| compound | space group | method | remark | result |
|---|---|---|---|---|
| RbNaGa2Si2 | P4mm | PET-OMat-S (machine-learned potential) | - | volume of the conventional unit cell 156.1 Å³; number of formula units Z 1; volume per atom 26.02 Å³ |
| Ge₂Si | Pmn2₁, No. 31 | GGA-PBE | - | volume of the conventional unit cell (12 atoms) 272.8 Å³ |
| CaCd₂P₂ | P3̄m1, No. 164 | PET-OMat-S (machine-learned potential) | - | volume of the conventional unit cell (Z = 1) 113.9 Å³; volume per atom 22.77 Å³ |
| MgSi | P1̄, No. 2 | r²SCAN | - | volume of the conventional unit cell (12 atoms) 225.1 Å³ |
| IrCu | P63/mmc | r²SCAN | - | volume of the conventional unit cell 209.3 Å³; number of formula units Z 8 |
| Ca₂AsAt | R3̄m, No. 166 | r²SCAN+rVV10 | - | volume of the conventional unit cell (hexagonal axes) 379.2 Å³; number of formula units Z 3; volume per atom 31.60 Å³ |
| MoPt2Au | P4/mmm | GGA-PBEsol | - | volume of the conventional unit cell 61.89 Å³; number of formula units Z 1 |
| Mo₃Cd | Pm3̄n, No. 223 | r²SCAN+rVV10 | - | volume of the conventional unit cell (8 atoms) 129.9 Å³; volume per atom 16.24 Å³ |
| ordered Sn₀.₅Ge₀.₅O₂ | P2₁/c, No. 14 | MACE-MPA-0+D3(BJ) (machine-learned potential) | - | volume of the conventional unit cell 130.9 Å³; number of atoms in the cell 12 |
| TiPd3In2 | P4/mmm | r²SCAN | - | volume of the conventional unit cell 101.4 Å³; number of atoms in the cell 6 |
| Li2Pd2Al | R-3m | r²SCAN+rVV10 | - | volume of the conventional unit cell (hexagonal axes) 205.7 Å³; number of atoms in the cell 15 |
| Zr₃AlC | Pm3̄m, No. 221 | PET-OMat-S (machine-learned potential) | - | volume of the conventional unit cell 92.55 Å³; number of atoms in the cell 5; volume per atom 18.51 Å³ |
| Ca₂PtAs₂ | C2/m, No. 12 | GGA-PBEsol | - | volume of the conventional unit cell 438.9 Å³; number of formula units Z 4; volume per atom 21.94 Å³ |
| VPd3 | Pm-3m | GGA-PBEsol | - | volume of the conventional unit cell 56.71 Å³; number of formula units Z 1 |
| Ba₂NiPd₃P₈ | P4̄m2, No. 115 | PET-OMat-S (machine-learned potential) | - | volume of the conventional unit cell 274.5 Å³; number of atoms in the cell 14; volume per atom 19.60 Å³ |
| Ga2NAs | R3m | mBEEF | - | volume of the conventional unit cell (hexagonal axes) 203.2 Å³; number of atoms in the cell 12 |
| antifluorite Mg₂Sn | - | r²SCAN | - | volume of the conventional unit cell (Z = 4) 308.9 Å³ |
| rocksalt YN | - | GGA-PBEsol | - | volume of the conventional unit cell 114.4 Å³; number of formula units Z 4; volume per atom 14.30 Å³ |
| Y₂CoGa₈ | P4/mmm, No. 123 | r²SCAN | - | volume of the conventional unit cell (11 atoms) 195.0 Å³ |
| Fe3Nb3Si5Ge | Immm | GGA-PBE | - | volume of the conventional unit cell (48 atoms) 646.1 Å³ |
| Cu₂RuS₃ | Pca2₁, No. 29 | r²SCAN+rVV10 | - | volume of the conventional unit cell 1052 Å³; number of atoms in the cell 72; volume per atom 14.61 Å³ |
| Y₃CuSi₂Al₃ | P6̄2m, No. 189 | SCAN | - | volume of the conventional unit cell (9 atoms) 171.6 Å³ |
| SrRhIrGe2 | I-4m2 | r²SCAN | - | volume of the conventional unit cell (10 atoms) 190.6 Å³ |
| B2 RhAl | Pm-3m | PET-OMat-S (machine-learned potential) | - | volume of the conventional unit cell 27.02 Å³; number of atoms in the cell 2 |
| ordered Ag₃Al₀.₅Ga₁.₅ | Cm, No. 8 | GGA-PBEsol | - | volume of the conventional unit cell 328.9 Å³; number of atoms in the cell 20; volume per atom 16.45 Å³ |
| Sn3Si | P3m1 | GFN1-xTB (tight binding) | - | volume of the conventional unit cell 122.7 Å³; number of formula units Z 1 |
| cubic BaSnO3 | Pm-3m | BLYP | - | volume of the conventional unit cell (Z = 1) 75.60 Å³; volume per atom 15.12 Å³ |
| RaIrPtO₆ | P312, No. 149 | r²SCAN | doubtful | volume of the conventional unit cell (9 atoms) 144.0 Å³ |
| Mn₃Fe₃Si₂B | P6̄2m, No. 189 | r²SCAN | - | volume of the conventional unit cell (9 atoms) 100.7 Å³ |
| NaAlI4 | I-4 | HSE06 | - | volume of the conventional unit cell 600.1 Å³; number of atoms in the cell 12; volume per atom 50.01 Å³ |
| BaSrZrMnO6 | Pmmm | PET-OMat-S (machine-learned potential) | not the ground state | volume of the conventional unit cell 134.6 Å³; number of atoms in the cell 10 |
| Y₂HfMo₂Ge₄ | P2₁/c, No. 14 | r²SCAN | - | volume of the conventional unit cell (Z = 2) 332.3 Å³ |